First-principles data

crystal & space group & case & theory & result \\
\hline
triclinic SbO₂(001) surface & No. 2 & - & r²SCAN & surface ionization energy 6.60 eV \\
orthorhombic AgAsS(100) surface & No. 62 & terminated by Ag over S, from the bulk band edges & HSE06 & surface ionization energy 5.00 eV \\
rhombohedral ZnIn₄P₄S(011̄20) surface & No. 160 & terminated by ZnIn₄P₄S over ZnIn₄P₄S, from the bulk band edges & r2SCAN+rVV10 & surface ionization energy 5.18 eV \\
monoclinic AgAlTeSe(111̄) surface & No. 9 & terminated by Se over Al, from the bulk band edges & HSE06 & surface ionization energy 5.97 eV \\
Ag2ZnSnS4 & I-42m & (101) surface, ending in S over Sn, from the bulk band edges & HSE06 & surface ionization energy 6.48 eV \\
monoclinic Bi₂(SeO₃)₃(100) surface & No. 14 & terminated by O over Se, from the bulk band edges & r²SCAN & surface ionization energy 6.87 eV \\
CsH & P63/mmc & (10-10) surface, 14.9 Å film & GGA-PBEsol & surface ionization energy 2.03 eV \\
orthorhombic LaAsS₃(100) surface & No. 33 & terminated by S over S, from the bulk band edges & HSE06 & surface ionization energy 5.83 eV \\
PbFCl-type ZrOS(001) surface & - & - & r2SCAN+rVV10 & surface ionization energy 6.98 eV \\
tetragonal AgGaGeO₄(112) surface & No. 82 & terminated by half a layer of O over AgGaGe, from the bulk band edges & r²SCAN & surface ionization energy 6.48 eV \\
hexagonal Ba₃Ti₃O₆(BO₃)₂(0001) surface & No. 189 & - & r²SCAN & surface ionization energy 4.66 eV \\
Cu₂CrS₄ & - & 2D form & HSE06 & ionization energy 5.91 eV \\
PbSe2 & Pa-3 & (110) surface, ending in PbSe2 (out of Pb2Se2) over Se, from the bulk band edges & r2SCAN+rVV10 & surface ionization energy 4.20 eV \\
monoclinic CdAs₂(001) surface & No. 14 & 12.3 Å film & r²SCAN & surface ionization energy 5.11 eV \\
tetragonal CsHS(101) surface & No. 87 & 18.0 Å film & r²SCAN & surface ionization energy 4.62 eV \\
monoclinic Bi₄MnS₇(001) surface & No. 12 & terminated by S over Bi, from the bulk band edges & HSE06 & surface ionization energy 5.38 eV \\